ordered Ta0.5Nb0.5Al in Fm-3m, #225 / PBEsol / lowest optical-branch frequency at the BZ center (negative for an imaginary mode): 108.0 1/cm
Ti in P6/mmm, at 4 GPa / GFN1-xTB (tight binding) / lowest optical-branch frequency at the BZ center (negative for an imaginary mode): -63.59 1/cm
Al3P2N in P3m1, #156 / PBEsol / lowest optical-branch frequency at the BZ center (negative for an imaginary mode): 86.78 1/cm
fluorite CeO2, at 2.5 gigapascals / PBEsol / lowest optical-branch frequency at the BZ center (negative for an imaginary mode): 290.0 1/cm
rock-salt HfC in Fm-3m, -3% uniaxial strain along [001] / PET-OMAD-S (machine-learned potential) / lowest optical-branch frequency at the BZ center (negative for an imaginary mode): 380.0 1/cm
ordered Ga0.5Al0.5N in P4/mmm, #123, at 20 gigapascals / PBEsol / lowest optical-branch frequency at the BZ center (negative for an imaginary mode): 244.3 1/cm / Tr(κL)/3 at 300 K: 54.91 W/mK / phonon thermal conductivity κph in the plane normal to c at 300 K: 57.65 W/mK / lattice contribution to the c-axis thermal conductivity at 300 K: 49.44 W/mK / isotropic average of the lattice thermal conductivity tensor at 300 K in the absence of isotopic disorder: 55.63 W/mK
SnCdSeTe in P3m1, #156 / LDA / lowest optical-branch frequency at the BZ center (negative for an imaginary mode): 46.74 1/cm
Al2NiRu in P4/mmm, #123, with the lattice vectors of RuNiSi2 / PBEsol / lowest optical-branch frequency at the BZ center (negative for an imaginary mode): 191.3 1/cm
TiO2 in Pnma, #62 / PBEsol / lowest optical-branch frequency at the BZ center (negative for an imaginary mode): 20.40 1/cm
SrSn2Si2 in P-3m1 / PBEsol / lowest optical-branch frequency at the BZ center (negative for an imaginary mode): 86.20 1/cm / ab-plane electron-phonon resistivity at 300 K: 18.13 μΩ cm / phonon-limited resistivity along the c axis at 300 K: 73.14 μΩ cm / electron-phonon coupling strength λ: 0.345
PtRhIr2 in I4/mmm, #139 / PBEsol / lowest optical-branch frequency at the BZ center (negative for an imaginary mode): 133.3 1/cm / ab-plane electron-phonon resistivity at 300 K: 7.087 μΩ cm / phonon-limited resistivity along the c axis at 300 K: 7.333 μΩ cm / electron-phonon coupling strength λ: 0.434 / electronic mean free path ℓ at 300 K: 6.157 nm
MgZn3Se4 in I-42m / PBEsol / lowest optical-branch frequency at the BZ center (negative for an imaginary mode): 68.35 1/cm / mean clamped-ion dielectric constant: 6.597 / Tr(κL)/3 at 300 K: 11.73 W/mK / phonon thermal conductivity κph in the plane normal to c at 300 K: 11.68 W/mK / lattice contribution to the c-axis thermal conductivity at 300 K: 11.84 W/mK / isotropic average of the lattice thermal conductivity tensor at 300 K in the absence of isotopic disorder: 12.15 W/mK